Computed values

hybrid DFT (HSE06) predicts that the Mo 3d5/2 core level of 2H-MoS2 in No. 194 has an E_B measured from E_VBM of 227.57 eV.
DFT (r2SCAN) predicts that Al3PdMg3Si2 in No. 189 has an elastic shear modulus of 49.0 GPa, a modulus of elasticity in tension of 124 GPa, a Poisson's ratio (μ) of 0.27, a crystal density of 3.41 g/cm^3, a bulk modulus under hydrostatic loading of 89.3 GPa and a universal anisotropy index A^U of 0.01.
rVV10 gives scheelite-type WBaO4 in No. 88 a modulus of elasticity in shear (isotropic) of 26.4 GPa, an isotropic modulus of elasticity E of 69.8 GPa, a ν_iso of 0.322, a C11 of 99.9 GPa, a C12 of 60.1 GPa and a C13 of 46.3 GPa.
DFT (PBEsol) predicts that Ga7InAsP7 in No. 25 (dopants close together) (remark: doubtful: the cells may differ in a second way, such as a distortion that only some of them made, so their differences needn't come from the stated change) has an E(pair) − E(isolated defects) of -0.001 eV.